| formula | symmetry | case | theory | remark | result |
|---|---|---|---|---|---|
| Ca8LaPd6 | R-3 | - | r2SCAN | - | optical absorption per unit volume of a small spherical particle in water between 400 and 700 nm 33 μm²/μm³; optical absorption per unit volume of a small spherical particle in water between 700 and 1350 nm 7.0 μm²/μm³ |
| Tl2NiGeO6 | C2/m | - | HSE06 | - | calculated minimum direct band gap 1.48 eV; calculated band gap with SOC 1.48 eV |
| Rh4Zn3Al | I4/mmm | - | PBEsol | - | elastic stiffness c33 294.5 GPa; elastic stiffness c44 120.5 GPa; Poisson's ratio (Voigt–Reuss–Hill average) 0.298; longitudinal sound velocity vl (polycrystalline) 5.752 km s⁻¹; transverse sound velocity vt of the polycrystalline aggregate 3.088 km s⁻¹; Debye temperature (elastic) 435.3 K |
| β-Al0.25In0.25Ga1.5O3/β-Al0.25Ga1.75O3 grown on β-Ga2O3(010) | - | - | a dielectric-dependent hybrid + SOC | - | CBO (β-Al0.25Ga1.75O3 − β-Al0.25In0.25Ga1.5O3) 0.233 eV; calculated energy gap of β-Al0.25In0.25Ga1.5O3 5.02 eV; calculated energy gap of β-Al0.25Ga1.75O3 5.24 eV |
| Rb2PaMoO6 | I4/mmm | - | r2SCAN | - | electron DOS mass mde 2.9 m0; 300 K effective density of conduction-band states NC 1.3e+20 cm⁻³; energy of the next same-spin conduction band above the lowest conduction band 0.10 eV; mh 4.8 m0; hole DOS mass mdh 11 m0; Nv at 300 K 8.8e+20 cm⁻³ |
| Cd2Ge2AsP3(001) surface | C2 | top layer a half layer of As, then Cd, from the bulk band edges | HSE06 | - | conduction band minimum below the vacuum level 3.52 eV |
| K2CoI5 | I4mm | - | r2SCAN+U+rVV10 | - | nearest-neighbour bond length d(Co–I) 2.68 angstrom; nearest-neighbour bond length d(K–I) 3.73 angstrom |
| Mo2RuIr5Al4 | I4/mmm | - | LDA | doubtful: it includes the strain energy of another functional's geometry | formation energy -0.70 eV atom⁻¹ |
| GaSc3N3As | P3m1 | - | PBEsol | - | formation energy -1.04 eV atom⁻¹ |
| V3Mo3Al2 | R32 | - | r2SCAN | - | 11 component of the elastic stiffness tensor in Voigt notation 322 GPa; 12 component of the elastic stiffness tensor in Voigt notation 132 GPa; 13 component of the elastic stiffness tensor in Voigt notation 146 GPa; 33 component of the elastic stiffness tensor in Voigt notation 325 GPa; 44 component of the elastic stiffness tensor in Voigt notation 101 GPa; 14 component of the elastic stiffness tensor in Voigt notation 20.7 GPa |
| CaGa2Sb2O7 | R32 | - | r2SCAN | - | shear modulus 22 GPa; elastic modulus 59 GPa |
| potassium beryllium phosphate | Pna21 | electrons | r2SCAN + SOC | - | Seebeck coefficient at 600 K and a carrier concentration of 1e+18 cm⁻³ -508 μV K⁻¹; Seebeck coefficient at 600 K and a carrier concentration of 1e+19 cm⁻³ -312 μV K⁻¹; Seebeck coefficient at 600 K and a carrier concentration of 1e+20 cm⁻³ -134 μV K⁻¹ |
| CaSn2O3 | Pnma | - | r2SCAN+rVV10 | - | formation energy -2.04 eV atom⁻¹ |
| ThNF | R-3m | - | r2SCAN | - | density ρ 9.34 g/cc; formation energy with respect to competing phases -122 meV atom⁻¹; cohesive energy Ec 6.98 eV atom⁻¹ |
| Ag5HgCl12 | P-1 | - | r2SCAN+rVV10 | - | volume 24.4 Å3/atom |
| LaCu4 | I4/mmm | - | r2SCAN | - | interband imaginary permittivity ε″ at 3 eV 11; interband imaginary permittivity ε″ at 5 eV 5.1 |
| K2CdTl3 | Cm | - | r2SCAN | - | mean imaginary part of the interband dielectric function from 800 to 2500 nm 24 |
| TaCoGe | Pnma | - | r2SCAN | - | reflectance at a wavelength of 450 nm 51 %; reflectance at a wavelength of 550 nm 51 %; reflectance at a wavelength of 633 nm 53 %; reflectance at a wavelength of 650 nm 53 % |
| KAg2InF6 | P21/c | - | r2SCAN shifted to the HSE06 gap | - | long-wavelength limit of the optical refractive index n∞ 1.55; ion-clamped dielectric constant 2.40; index of refraction n for 589 nm light 1.56; double refraction at long wavelengths 0.010; birefringence (λ = 589 nm) 0.011; Abbe's number 52 |
| SrIn4Sn4 | P42/nmc | - | r2SCAN | - | total DOS at the Fermi energy calculated with SOC 0.19 per eV per atom |
| Ba3(BO3)P | P63/mmc | substitutional Si impurity at the B site (SiB) | HSE06 | - | ε(+/0) − Ev 0.60 eV; Ec − ε(+/0) 1.67 eV; ε(0/−) − Ev 1.06 eV; Ec − ε(0/−) 1.21 eV |
| CsAgIn2Br8 | P-3 | - | r2SCAN+rVV10 | - | nearest-neighbour bond length d(In–Br) 2.52 angstrom; nearest-neighbour bond length d(Ag–Br) 2.83 angstrom; nearest-neighbour bond length d(Cs–Br) 3.95 angstrom |
| Ca3In2Si3O12 garnet | - | substitutional Mg impurity at the In site (MgIn) | HSE06 | further charges may be stable | ε(0/−) − Ev 0.83 eV; Ec − ε(0/−) 4.84 eV |
| TaCr2Al | Fm-3m | - | r2SCAN | - | volume 14.5 Å3/atom |
| MnIr6In5 | Cmmm | - | r2SCAN | - | Vzz(Mn) 0.13 ×10²¹ V/m²; absolute value of eQV_zz/h at the manganese nucleus 1.01 MHz; highest zero-field quadrupole resonance frequency of the Mn nuclei 0.276 MHz |
| Hf3NiAl3Si2 | P-62m | - | r2SCAN | - | mean imaginary part of the interband dielectric function from 800 to 2500 nm 34 |
| CrIr4(001) surface | I4/m | 3.8 Å thick film | r2SCAN+rVV10 | doubtful | work function Φ 5.28 eV |
| NbSeO4F | Pmm2 | - | r2SCAN+rVV10 | - | formation energy -1.97 eV atom⁻¹ |
| Na2NbBr6 | R-3 | - | r2SCAN+rVV10 | - | Nv at 300 K 3.7e+20 cm⁻³; E(VB) − E(VB−1) in the spin channel of the valence-band maximum 1.83 eV; ΔE to VB top of opposite spin 1.79 eV |
| GaSb3Se6 | Cmc21 | - | HSE06 | - | calculated band gap 1.46 eV |
| C15 ZrMo2 | - | Mo and Zr on each other's sites, charge: 0 | r2SCAN | - | ΔE for site exchange of a nearby atom pair 2.13 eV |
| MgIn4GeSe8 | R3m | - | r2SCAN+rVV10 | - | shear modulus 16.7 GPa; elastic modulus 45.9 GPa; Poisson's ratio 0.37; density ρ 5.42 g/cc; B 58.7 GPa; universal anisotropy factor AU 2.2 |